Simulation summary

We ran r2SCAN+rVV10 on hexagonal SrMgAg<sub>2</sub> (P6<sub>3</sub>/mmc) and found that its net magnetic moment per formula unit is 0.00 μB.

When rhombohedral La<sub>3</sub>ThRu<sub>6</sub>Os<sub>2</sub> (R-3m) is calculated with r²SCAN, the net magnetic moment per formula unit is 0.00 μB.

We ran r²SCAN on tetragonal KIO<sub>4</sub> (I4<sub>1</sub>/a) and found that its net magnetic moment per formula unit is 0.00 μB.

We ran r²SCAN on ZnFeCr4S8 (F-43m) (remark: not the ground state) and found that its net magnetic moment per formula unit is 16.00 μB.

We ran r²SCAN on cubic Pb<sub>2</sub>MgReO<sub>6</sub> (Fm-3m) and found that its net magnetic moment per formula unit is 1.0 μB.

We ran v2-sregTM on ε-Fe<sub>3</sub>N and found that its net magnetic moment per formula unit is 6.47 μB.

We ran LDA on rhombohedral YFe<sub>2</sub>NiGa<sub>4</sub> (R-3m) (remark: another spin order may be lower) and found that its net magnetic moment per formula unit is 3.08 μB.

We ran GGA-PBE on shandite-type Ni<sub>3</sub>In<sub>2</sub>Se<sub>2</sub> and found that its net magnetic moment per formula unit is 0.00 μB.

When hexagonal ScCrC<sub>2</sub> (P6<sub>3</sub>/mmc) is calculated with r²SCAN, the net magnetic moment per formula unit is 0.00 μB.

When Pd4DySi3 (P4/mmm) is calculated with r²SCAN (remark: 4f moments left out), the net magnetic moment per formula unit is 0.00 μB.

When tetragonal CsAgTe<sub>2</sub> (I4/mmm) is calculated with r²SCAN, the net magnetic moment per formula unit is 0.00 μB.

We ran GGA-PBEsol on monoclinic CaFeGe<sub>2</sub>O<sub>6</sub> (C2/c) (remark: other calculations of this phase find no net moment) and found that its net magnetic moment per formula unit is 4.02 μB.

When Pd4NiIr (Amm2) is calculated with r²SCAN (remark: another spin order may be lower), the net magnetic moment per formula unit is 2.95 μB.

When orthorhombic Sr<sub>4</sub>FeWO<sub>8</sub> (Cmmm) is calculated with PBE+U, the net magnetic moment per formula unit is 0.00 μB.

We ran r²SCAN on Ru2NbAl (Fm-3m) and found that its net magnetic moment per formula unit is 0.00 μB.

We ran r2SCAN+rVV10 on trigonal BiNbSb<sub>2</sub>Te<sub>6</sub> (P3) (remark: the magnetic order is undecided) and found that its net magnetic moment per formula unit is 0.21 μB.

We ran r2SCAN+U on monoclinic Sr<sub>2</sub>ScV<sub>2</sub>O<sub>9</sub> (P2<sub>1</sub>/m) (remark: the magnetic order is undecided) and found that its net magnetic moment per formula unit is 1.00 μB.

When monoclinic Mg<sub>2</sub>H(BH<sub>4</sub>)<sub>3</sub> (Cc) is calculated with r²SCAN, the net magnetic moment per formula unit is 0.00 μB.

We ran SCAN on rhombohedral CoMo (R-3m) (remark: not the ground state) and found that its net magnetic moment per formula unit is 1.52 μB.

We ran r2SCAN+U on rhombohedral CeMo<sub>3</sub>(BO<sub>3</sub>)<sub>4</sub> (R32) and found that its net magnetic moment per formula unit is 0.00 μB.

We ran r²SCAN on cubic KIrBi (P2<sub>1</sub>3) and found that its net magnetic moment per formula unit is 0.00 μB.

When trigonal Mg<sub>2</sub>Ga<sub>2</sub>O<sub>5</sub> (P-3m1) is calculated with r²SCAN, the net magnetic moment per formula unit is 0.00 μB.

When trigonal Zn<sub>2</sub>InAlS<sub>5</sub> (P3m1) is calculated with optB86b-vdW, the net magnetic moment per formula unit is 0.00 μB.

We ran r2SCAN+rVV10 on orthorhombic RbPtPaSe<sub>3</sub> (Cmcm) and found that its net magnetic moment per formula unit is 0.00 μB.